r2SCAN+U gives VLa₃O₆ in Cmc2₁, orthorhombic a √⟨u²⟩ per Cartesian component for La at 0 K of 0.033 Å, a √⟨u²⟩ per Cartesian component for V at 0 K of 0.041 Å and a √⟨u²⟩ per Cartesian component for O at 0 K of 0.061 Å. r²SCAN predicts that Fe₄ZrP₂ in P4₂/mnm, tetragonal has a √⟨u²⟩ per Cartesian component for Zr at 0 K of 0.038 Å, a √⟨u²⟩ per Cartesian component for Fe at 0 K of 0.043 Å and a √⟨u²⟩ per Cartesian component for P at 0 K of 0.047 Å. r²SCAN gives Cs₂CO₃ in P2₁/c, monoclinic a √⟨u²⟩ per Cartesian component for Cs at 0 K of 0.051 Å, a √⟨u²⟩ per Cartesian component for C at 0 K of 0.062 Å and a √⟨u²⟩ per Cartesian component for O at 0 K of 0.083 Å. r²SCAN gives γ-ZrH in P4₂/mmc, tetragonal a √⟨u²⟩ per Cartesian component for Zr at 0 K of 0.038 Å and a √⟨u²⟩ per Cartesian component for H at 0 K of 0.119 Å. r²SCAN gives Dy₂OS₂ in P2₁/c, monoclinic a √⟨u²⟩ per Cartesian component for Dy at 0 K of 0.032 Å, a √⟨u²⟩ per Cartesian component for O at 0 K of 0.053 Å and a √⟨u²⟩ per Cartesian component for S at 0 K of 0.050 Å. r²SCAN gives T-Al₁₈Mn₂Mg₃ a √⟨u²⟩ per Cartesian component for Mg at 0 K of 0.064 Å, a √⟨u²⟩ per Cartesian component for Mn at 0 K of 0.041 Å and a √⟨u²⟩ per Cartesian component for Al at 0 K of 0.054 Å. r²SCAN gives BaB2S4 in Cc a √⟨u²⟩ per Cartesian component for Ba at 0 K of 0.045 Å, a √⟨u²⟩ per Cartesian component for B at 0 K of 0.060 Å and a √⟨u²⟩ per Cartesian component for S at 0 K of 0.056 Å. r²SCAN predicts that In₂Mg₅ in Ibam, orthorhombic has a √⟨u²⟩ per Cartesian component for Mg at 0 K of 0.068 Å and a √⟨u²⟩ per Cartesian component for In at 0 K of 0.044 Å.